First-principles data

Calculations on Ca₃P₂F (No. 15) with r2SCAN meta-GGA yield a compression modulus of 46 GPa.
Calculations on Ca2LaCu6 (P6/mmm) with r2SCAN meta-GGA yield a compression modulus of 63 GPa.